Q: What does DFT-HSE06 give for a barium–aluminum defect pair (Ba<sub>Hf</sub>–Al<sub>Hf</sub>) in m-HfO<sub>2</sub> (remark: the host may rearrange around Al_Hf–Ba_Hf(-1))?
A: The transition level above valence band (-1/-3) is 2.30 eV and the transition level below conduction band (-1/-3) is 3.39 eV.

Q: What does r2SCAN+rVV10 shifted to the HSE06 gap give for monoclinic AlBaCl<sub>5</sub> (C2/c)?
A: The refractive index at long wavelengths is 1.58, the electronic permittivity is 2.49, the refractive index at 589 nm is 1.60, the birefringence at long wavelengths is 0.040, the birefringence at 589 nm is 0.044 and the Abbe number is 47.

Q: What does DFT-r2SCAN give for tetragonal AlIn<sub>4</sub>CuTe<sub>8</sub> (P-42m)?
A: The lowest optical phonon at the zone centre (negative if imaginary) is 36.37 cm⁻¹.

Q: What does AM05 give for InGa3NAs3 (Pm) (+1% biaxial strain in the (010) plane)?
A: The density of states within about 0.2 eV of the Fermi level is 0.059 states/eV per atom.

Task: estimate the r2SCAN with HSE06 band edges result for an antimony dopant on a germanium site (Sb<sub>Ge</sub>) in monoclinic GeSi<sub>2</sub>O<sub>6</sub> (C2/c).
Answer: zero phonon line (hole capture at charge 0) 3.34 eV, relaxation energy (hole capture at charge 0) 1.58 eV, mean phonon energy (hole capture at charge 0) 72 meV, lower bound on the Huang Rhys factor (hole capture at charge 0) 21.8, classical barrier to nonradiative capture (hole capture at charge 0) 0.49 eV and emission peak if radiative (hole capture at charge 0) 1.76 eV

Task: estimate the DFT-r2SCAN result for Sc3Ir2In3 (P-62m).
Answer: bulk modulus 110 GPa

Task: estimate the DFT-HSE06 result for monoclinic PuFeCsS<sub>3</sub> (P2<sub>1</sub>/m).
Answer: calculated band gap 1.35 eV

Task: estimate the DFT-HSE06 result for rhombohedral Mn<sub>2</sub>Cm<sub>3</sub>Sb<sub>3</sub>O<sub>14</sub> (R-3m).
Answer: calculated least direct gap 2.27 eV and calculated band gap with spin-orbit coupling 2.21 eV

Task: estimate the r2SCAN0 result for monoclinic V<sub>3</sub>LiO<sub>8</sub> (P2<sub>1</sub>/m).
Answer: calculated band gap 4.07 eV

Q: What does DFT-HSE06 give for tetragonal PbPd<sub>7</sub>P<sub>2</sub> (I4/mmm) (biaxially strained by +2.4% in the (001) plane) (remark: doubtful)?
A: The density of states within about 0.2 eV of the Fermi level is 0.328 states/eV per atom.

Task: estimate the DFT-HSE06 result for hexagonal close-packed Al (under +2.4% shear between [1-100] and [0001]).
Answer: density of states within about 0.2 eV of the Fermi level 0.371 states/eV per atom, mean Fermi velocity 16.32 10⁵ m/s, energy relative to the unstrained cell 0.772 meV/atom and shear stress 0.281 GPa

Task: estimate the DFT-r2SCAN result for monoclinic Ba<sub>5</sub>AsP<sub>7</sub> (Cm) (remark: doubtful).
Answer: mean electronic relative permittivity 8.564 and long-wavelength refractive index (mean over directions) 2.926

Q: What does DFT-HSE06 give for a (001) surface slab of AuLa (ca. 9 Å thick, outermost gold exchanged for copper)?
A: The calculated band gap is 0.00 eV.

Task: estimate the r2SCAN+rVV10 result for the ML WS<sub>2</sub>/Nb<sub>2</sub>CS<sub>2</sub> interface.
Answer: unrelaxed work of separation 0.323 J/m², spacing 3.26 Å, work function of the contact 5.78 eV and change of vacuum level on adding the sheet -0.212 eV

Q: What does r2SCAN+rVV10 give for monoclinic AlFrTe<sub>2</sub> (C2/c)?
A: The electron density of states mass is 1.1 m_e, the effective density of conduction states at 300 K is 2.9e+19 per cm³, the distance to the next conduction band is 0.69 eV, the hole mass is 1.2 m_e, the hole density of states mass is 2.0 m_e and the effective density of valence states at 300 K is 7.2e+19 per cm³.

Task: estimate the r2SCAN+rVV10 result for rhombohedral TbH<sub>2</sub>Br (R-3m) (at a temperature of 600 K).
Answer: frequency below which heat is carried in 100 nm grains (50%) 73 cm-1 and frequency below which heat is carried in 100 nm grains (90%) 181 cm-1

Q: What does DFT-r2SCAN give for orthorhombic RuTi<sub>3</sub> (Immm)?
A: The volume is 15.7 Å³/atom.

Task: estimate the r2SCAN + SOC result for hole-type charge carriers in trigonal Mg<sub>2</sub>BaSb<sub>2</sub> (P-3m1) (remark: The undoped crystal's own electrons and holes change the coefficient by 10 μV/K or more up to 10¹⁸ per cm³ at 900 K, and the second set's often at heavier doping and lower temperature too. Those values hang on the gap, and on giving electrons and holes the same relaxation time. r2SCAN usually makes a gap too narrow. HSE06 gives these bands a gap of 1.14 eV).
Answer: Seebeck coefficient at 600 K (doping 1e+18 per cm³) 537 μV/K, Seebeck coefficient at 600 K (doping 1e+19 per cm³) 342 μV/K, Seebeck coefficient at 600 K (doping 1e+20 per cm³) 165 μV/K and Seebeck coefficient at 600 K (doping 1e+21 per cm³) 62 μV/K

Q: What does r2SCAN+rVV10 give for orthorhombic CdCs<sub>2</sub>SiSe<sub>4</sub> (Pca2<sub>1</sub>) (temperature: 300)?
A: The mean lattice thermal conductivity with one isotope of each element at 300 K by the Boltzmann equation in r2SCAN is 0.33 W/(m K), the share of the heat-carrying phonons' scattering that is by four-phonon collisions at 300 K by the Boltzmann equation in r2SCAN is 14.6 % and the free path beyond which half of the heat is carried at 300 K by the Boltzmann equation in r2SCAN is 14.8 nm.

Q: What does r2SCAN + SOC give for monoclinic PtRh<sub>2</sub>Co<sub>8</sub> (C2/m)?
A: The magnetic anisotropy constant is 0.63 MJ/m³, the magnetic anisotropy energy is 0.065 meV per magnetic atom, the magnetic anisotropy field is 1.0 T, the magnetic hardness parameter is 0.57, the bound on the energy product is 485 kJ/m³ and the spin magnetisation is 1.56 T.

Q: What does DFT-r2SCAN give for Y6MgRu2 (Immm)?
A: The bulk modulus is 58 GPa.

Q: What does r2SCAN+rVV10 with HSE06 band edges give for an aluminum dopant on a titanium site (Al<sub>Ti</sub>) in tetragonal TiBa<sub>4</sub>Sb<sub>4</sub> (P4<sub>2</sub>/nmc) (at the defect's most favorable μ limit) (remark: further charges may be stable)?
A: The formation energy with Fermi level at valence band top (charge 0) is 0.46 eV and the formation energy with Fermi level at valence band top (charge -1) is 0.59 eV.

Q: What does r2SCAN+U give for the (001) surface of Fe7(PO4)6 (P-1) (ending in O over FeO, from the bulk band edges)?
A: The surface electron affinity is 4.84 eV.

Task: estimate the PET-OMat-S (machine-learned potential) result for orthorhombic ZnNi<sub>2</sub>Y<sub>2</sub> (Immm) (under +2.25% shear between [100] and [010]).
Answer: energy relative to the unstrained cell 1.483 meV/atom and shear stress 1.156 GPa

Q: What does DFT (LDA) give for trigonal Ga<sub>4</sub>Sb<sub>3</sub>As (P3m1)?
A: The density of states within about 0.2 eV of the Fermi level is 0.036 states/eV per atom.

Q: What does r2SCAN+U+rVV10 give for ZrVCl6 (P-31c)?
A: The density is 2.99 g/cm³ and the energy above competing phases is -12 meV/atom.

Task: estimate the PET-OMat-S (machine-learned potential) result for orthorhombic InFeCrY<sub>2</sub> (Pmma) (2:2 superlattice).
Answer: bulk modulus 64 GPa

Q: What does DFT-PBEsol give for HfNb2C2 (C2/m)?
A: The density of states within about 0.4 eV of the Fermi level is 0.333 states/eV per atom.

Task: estimate the r2SCAN+rVV10 result for Mg2HgZnSe4 (I-42m).
Answer: bulk over shear modulus 3.01, longitudinal sound speed 3.95 km/s, transverse sound speed 1.89 km/s, mean sound speed 2.13 km/s, Debye temperature 215 K and minimum lattice thermal conductivity 0.49 W/(m K)

Task: estimate the DFT-HSE06 result for cubic CuNiCoSi (F-43m).
Answer: calculated band gap 0.00 eV

Q: What does DFT-HSE06 give for AgSbSe2F6 (C2/c)?
A: The calculated band gap is 2.78 eV.

Task: estimate the r2SCAN with HSE06 band edges result for a phosphorus-on-arsenic antisite (P<sub>As</sub>) in monoclinic Cd<sub>2</sub>Si<sub>2</sub>AsP<sub>3</sub> (C2) (at the defect's most favorable μ limit).
Answer: formation energy with Fermi level at valence band top (charge 0) -0.02 eV